Q: What does r2SCAN + SOC give for electrons in the conduction band of SnSr4S5 in I4, No. 79?
A: The peak τ-scaled power factor σS²/τ at 300 K is 26 ×10¹⁰ W/(m K² s), the peak τ-scaled power factor σS²/τ at 600 K is 60 ×10¹⁰ W/(m K² s) and the peak τ-scaled power factor σS²/τ at 900 K is 91 ×10¹⁰ W/(m K² s).

Q: What does r2SCAN + SOC give for electrons in the conduction band of MoSrBa2O6 in I4/m, No. 87?
A: The peak τ-scaled power factor σS²/τ at 300 K is 11 ×10¹⁰ W/(m K² s), the peak τ-scaled power factor σS²/τ at 600 K is 31 ×10¹⁰ W/(m K² s) and the peak τ-scaled power factor σS²/τ at 900 K is 44 ×10¹⁰ W/(m K² s).

Task: estimate the r2SCAN + SOC result for holes in Sr2GaGeN in P21/m (remark: The undoped crystal's own electrons and holes change the coefficient by 10 μV/K or more up to 10¹⁸ per cm³ at 300 K, up to 10¹⁹ at 600 K and up to 10²⁰ at 900 K, and the second set's often at heavier doping and lower temperature too. Those values hang on the gap, and on giving electrons and holes the same relaxation time. r2SCAN usually makes a gap too narrow. HSE06 gives these bands a gap of 0.50 eV).
Answer: peak τ-scaled power factor σS²/τ at 300 K 8.7 ×10¹⁰ W/(m K² s), peak τ-scaled power factor σS²/τ at 600 K 25 ×10¹⁰ W/(m K² s) and peak τ-scaled power factor σS²/τ at 900 K 38 ×10¹⁰ W/(m K² s)

Q: What does HSE06 + SOC give for holes in the valence band of post-aragonite barium carbonate?
A: The peak τ-scaled power factor σS²/τ at 300 K is 13 ×10¹⁰ W/(m K² s), the peak τ-scaled power factor σS²/τ at 600 K is 30 ×10¹⁰ W/(m K² s) and the peak τ-scaled power factor σS²/τ at 900 K is 39 ×10¹⁰ W/(m K² s).

Task: estimate the HSE06 + SOC result for electrons in the conduction band of Ag2GeS3 in Imm2, No. 44.
Answer: highest power factor normalised by the relaxation time at 300 K with a Seebeck coefficient of magnitude no less than 100 microvolts per K 1.9 ×10¹⁰ W/(m K² s) and highest power factor normalised by the relaxation time at 600 K with a Seebeck coefficient of magnitude no less than 100 microvolts per K 23 ×10¹⁰ W/(m K² s)

Task: estimate the r2SCAN + SOC result for holes in K2B2S7 in C2/c.
Answer: peak τ-scaled power factor σS²/τ at 300 K 4.7 ×10¹⁰ W/(m K² s), peak τ-scaled power factor σS²/τ at 600 K 7.4 ×10¹⁰ W/(m K² s) and peak τ-scaled power factor σS²/τ at 900 K 8.6 ×10¹⁰ W/(m K² s)

Task: estimate the HSE06 + SOC result for electrons in the conduction band of SnCdAsP in R3m, No. 160.
Answer: peak τ-scaled power factor σS²/τ at 300 K 3.8 ×10¹⁰ W/(m K² s), peak τ-scaled power factor σS²/τ at 600 K 16 ×10¹⁰ W/(m K² s) and peak τ-scaled power factor σS²/τ at 900 K 35 ×10¹⁰ W/(m K² s)

Q: What does HSE06 + SOC give for holes in the valence band of antiperovskite SnSr3O in Pm-3m, No. 221?
A: The peak τ-scaled power factor σS²/τ at 300 K is 2.2 ×10¹⁰ W/(m K² s), the peak τ-scaled power factor σS²/τ at 600 K is 8.7 ×10¹⁰ W/(m K² s) and the peak τ-scaled power factor σS²/τ at 900 K is 19 ×10¹⁰ W/(m K² s).

Q: What does HSE06 + SOC give for electrons in the conduction band of Ca3GeO in Pnma, No. 62?
A: The peak τ-scaled power factor σS²/τ at 600 K is 13 ×10¹⁰ W/(m K² s) and the peak τ-scaled power factor σS²/τ at 900 K is 22 ×10¹⁰ W/(m K² s).

Q: What does r2SCAN + SOC give for holes in the valence band of Bi2Pd4Zr3Sb2 in I-42m, No. 121 (remark: The undoped crystal's own electrons and holes change the coefficient by 10 μV/K or more up to 10¹⁸ per cm³ at 600 K and up to 10¹⁹ at 900 K, and the second set's often at heavier doping and lower temperature too. Those values, of which some even have their sign reversed, hang on the gap, and on giving electrons and holes the same relaxation time. HSE06 gives these bands a gap of 0.78 eV)?
A: The peak τ-scaled power factor σS²/τ at 300 K is 16 ×10¹⁰ W/(m K² s), the peak τ-scaled power factor σS²/τ at 600 K is 38 ×10¹⁰ W/(m K² s) and the peak τ-scaled power factor σS²/τ at 900 K is 50 ×10¹⁰ W/(m K² s).

Q: What does r2SCAN + SOC give for holes in CsCOF3 in P21/c (remark: The holes are so heavy that they may hop rather than move in bands, which the calculation assumes)?
A: The peak τ-scaled power factor σS²/τ at 300 K is 2.2 ×10¹⁰ W/(m K² s) and the peak τ-scaled power factor σS²/τ at 600 K is 2.0 ×10¹⁰ W/(m K² s).

Q: What does HSE06 + SOC give for holes in the valence band of Al2GeTe in I-42d, No. 122?
A: The peak τ-scaled power factor σS²/τ at 300 K is 9.3 ×10¹⁰ W/(m K² s), the peak τ-scaled power factor σS²/τ at 600 K is 32 ×10¹⁰ W/(m K² s) and the peak τ-scaled power factor σS²/τ at 900 K is 58 ×10¹⁰ W/(m K² s).

Q: What does r2SCAN + SOC give for electrons in the conduction band of barium zirconium oxide in R-3c, No. 167?
A: The peak τ-scaled power factor σS²/τ at 300 K is 13 ×10¹⁰ W/(m K² s), the peak τ-scaled power factor σS²/τ at 600 K is 43 ×10¹⁰ W/(m K² s) and the peak τ-scaled power factor σS²/τ at 900 K is 81 ×10¹⁰ W/(m K² s).

Q: What does r2SCAN + SOC give for electrons in the conduction band of arsenopyrite-type RuAsS (remark: The undoped crystal's own electrons and holes change the coefficient by 10 μV/K or more up to 10¹⁹ per cm³ at 900 K, and the second set's often at heavier doping and lower temperature too. Those values hang on the gap, and on giving electrons and holes the same relaxation time. r2SCAN usually makes a gap too narrow. HSE06 gives these bands a gap of 1.51 eV)?
A: The highest power factor normalised by the relaxation time at 300 K with a Seebeck coefficient of magnitude no less than 100 microvolts per K is 8.2 ×10¹⁰ W/(m K² s).

Task: estimate the HSE06 + SOC result for holes in the valence band of mullite-type Al5O9B (remark: The holes are so heavy that they may hop rather than move in bands, which the calculation assumes).
Answer: peak τ-scaled power factor σS²/τ at 300 K 7.8 ×10¹⁰ W/(m K² s), peak τ-scaled power factor σS²/τ at 600 K 8.9 ×10¹⁰ W/(m K² s) and peak τ-scaled power factor σS²/τ at 900 K 9.3 ×10¹⁰ W/(m K² s)

Q: What does r2SCAN + SOC give for holes in the valence band of PbFCl-type samarium oxide chloride?
A: The peak τ-scaled power factor σS²/τ at 300 K is 28 ×10¹⁰ W/(m K² s), the peak τ-scaled power factor σS²/τ at 600 K is 51 ×10¹⁰ W/(m K² s) and the peak τ-scaled power factor σS²/τ at 900 K is 62 ×10¹⁰ W/(m K² s).

Task: estimate the r2SCAN + SOC result for electrons in the conduction band of rubidium diuranate in P2_1/c, No. 14.
Answer: peak τ-scaled power factor σS²/τ at 300 K 7.6 ×10¹⁰ W/(m K² s), peak τ-scaled power factor σS²/τ at 600 K 11 ×10¹⁰ W/(m K² s) and peak τ-scaled power factor σS²/τ at 900 K 11 ×10¹⁰ W/(m K² s)

Q: What does r2SCAN + SOC give for holes in BaGaGeH in P3m1 (remark: The undoped crystal's own electrons and holes change the coefficient by 10 μV/K or more up to 10¹⁸ per cm³ at 600 K and up to 10¹⁹ at 900 K, and the second set's often at heavier doping and lower temperature too. Those values, of which some even have their sign reversed, hang on the gap, and on giving electrons and holes the same relaxation time. r2SCAN usually makes a gap too narrow. HSE06 gives these bands a gap of 0.81 eV)?
A: The peak τ-scaled power factor σS²/τ at 300 K is 8.4 ×10¹⁰ W/(m K² s), the peak τ-scaled power factor σS²/τ at 600 K is 35 ×10¹⁰ W/(m K² s) and the peak τ-scaled power factor σS²/τ at 900 K is 68 ×10¹⁰ W/(m K² s).

Q: What does HSE06 + SOC give for holes in the valence band of GaAgTeSe in I2_12_12_1, No. 24?
A: The highest power factor normalised by the relaxation time at 300 K with a Seebeck coefficient of magnitude no less than 100 microvolts per K is 5.9 ×10¹⁰ W/(m K² s).

Q: What does r2SCAN + SOC give for electrons in the conduction band of rubidium tetrafluoroaurate(III) in I4/mcm, No. 140 (remark: The electrons are so heavy that they may hop rather than move in bands, which the calculation assumes)?
A: The peak τ-scaled power factor σS²/τ at 300 K is 8.6 ×10¹⁰ W/(m K² s), the peak τ-scaled power factor σS²/τ at 600 K is 7.5 ×10¹⁰ W/(m K² s) and the peak τ-scaled power factor σS²/τ at 900 K is 5.8 ×10¹⁰ W/(m K² s).

Q: What does HSE06 + SOC give for holes in the valence band of Zn2GeSiAs4 in I-4, No. 82?
A: The peak τ-scaled power factor σS²/τ at 300 K is 8.4 ×10¹⁰ W/(m K² s), the peak τ-scaled power factor σS²/τ at 600 K is 31 ×10¹⁰ W/(m K² s) and the peak τ-scaled power factor σS²/τ at 900 K is 61 ×10¹⁰ W/(m K² s).

Q: What does HSE06 + SOC give for electrons in the conduction band of GaCdON in Pca2_1, No. 29?
A: The peak τ-scaled power factor σS²/τ at 300 K is 1.8 ×10¹⁰ W/(m K² s), the peak τ-scaled power factor σS²/τ at 600 K is 4.8 ×10¹⁰ W/(m K² s) and the peak τ-scaled power factor σS²/τ at 900 K is 8.7 ×10¹⁰ W/(m K² s).

Q: What does r2SCAN + SOC give for electrons in the conduction band of RhSbS in P2_13, No. 198 (remark: The undoped crystal's own electrons and holes change the coefficient by 10 μV/K or more up to 10¹⁹ per cm³ at 900 K, and the second set's often at heavier doping and lower temperature too. Those values hang on the gap, and on giving electrons and holes the same relaxation time. r2SCAN usually makes a gap too narrow. HSE06 gives these bands a gap of 1.43 eV)?
A: The peak τ-scaled power factor σS²/τ at 300 K is 23 ×10¹⁰ W/(m K² s), the peak τ-scaled power factor σS²/τ at 600 K is 59 ×10¹⁰ W/(m K² s) and the peak τ-scaled power factor σS²/τ at 900 K is 82 ×10¹⁰ W/(m K² s).

Q: What does HSE06 + SOC give for electrons in the conduction band of antimony(III) selenide in P2_1/m, No. 11?
A: The highest power factor normalised by the relaxation time at 300 K with a Seebeck coefficient of magnitude no less than 100 microvolts per K is 1.9 ×10¹⁰ W/(m K² s) and the highest power factor normalised by the relaxation time at 600 K with a Seebeck coefficient of magnitude no less than 100 microvolts per K is 19 ×10¹⁰ W/(m K² s).

Q: What does HSE06 + SOC give for electrons in B2 ScIr in Pm-3m?
A: The peak τ-scaled power factor σS²/τ at 300 K is 3.0 ×10¹⁰ W/(m K² s), the peak τ-scaled power factor σS²/τ at 600 K is 23 ×10¹⁰ W/(m K² s) and the peak τ-scaled power factor σS²/τ at 900 K is 58 ×10¹⁰ W/(m K² s).

Task: estimate the r2SCAN + SOC result for electrons in the conduction band of zabuyelite (dilithium carbonate).
Answer: peak τ-scaled power factor σS²/τ at 300 K 8.9 ×10¹⁰ W/(m K² s), peak τ-scaled power factor σS²/τ at 600 K 21 ×10¹⁰ W/(m K² s) and peak τ-scaled power factor σS²/τ at 900 K 31 ×10¹⁰ W/(m K² s)

Task: estimate the HSE06 + SOC result for holes in the valence band of AlInMgF6 in P312, No. 149.
Answer: peak τ-scaled power factor σS²/τ at 300 K 9.9 ×10¹⁰ W/(m K² s), peak τ-scaled power factor σS²/τ at 600 K 22 ×10¹⁰ W/(m K² s) and peak τ-scaled power factor σS²/τ at 900 K 27 ×10¹⁰ W/(m K² s)

Task: estimate the HSE06 + SOC result for electrons in the conduction band of Sn3SrTe4 in P4/mmm, No. 123.
Answer: peak τ-scaled power factor σS²/τ at 300 K 15 ×10¹⁰ W/(m K² s)

Task: estimate the HSE06 + SOC result for holes in MgSO4 in Cmcm.
Answer: peak τ-scaled power factor σS²/τ at 300 K 20 ×10¹⁰ W/(m K² s), peak τ-scaled power factor σS²/τ at 600 K 38 ×10¹⁰ W/(m K² s) and peak τ-scaled power factor σS²/τ at 900 K 46 ×10¹⁰ W/(m K² s)

Q: What does r2SCAN + SOC give for holes in the valence band of ZnYCsSe3 in Cmcm, No. 63?
A: The peak τ-scaled power factor σS²/τ at 300 K is 5.8 ×10¹⁰ W/(m K² s), the peak τ-scaled power factor σS²/τ at 600 K is 13 ×10¹⁰ W/(m K² s) and the peak τ-scaled power factor σS²/τ at 900 K is 20 ×10¹⁰ W/(m K² s).

Task: estimate the r2SCAN + SOC result for electrons in the conduction band of SnCdCu2Te3S in Cm, No. 8 (remark: The undoped crystal's own electrons and holes change the coefficient by 10 μV/K or more up to 10¹⁸ per cm³ at 300 K, up to 10¹⁹ at 600 K and up to 10¹⁹ at 900 K, and the second set's often at heavier doping and lower temperature too. Those values hang on the gap, and on giving electrons and holes the same relaxation time. r2SCAN usually makes a gap too narrow. HSE06 gives these bands a gap of 0.62 eV).
Answer: highest power factor normalised by the relaxation time at 600 K with a Seebeck coefficient of magnitude no less than 100 microvolts per K 8.6 ×10¹⁰ W/(m K² s)

Task: estimate the HSE06 + SOC result for holes in the valence band of barium hexafluorostannate in R-3, No. 148 (remark: The holes are so heavy that they may hop rather than move in bands, which the calculation assumes).
Answer: peak τ-scaled power factor σS²/τ at 300 K 17 ×10¹⁰ W/(m K² s), peak τ-scaled power factor σS²/τ at 600 K 19 ×10¹⁰ W/(m K² s) and peak τ-scaled power factor σS²/τ at 900 K 19 ×10¹⁰ W/(m K² s)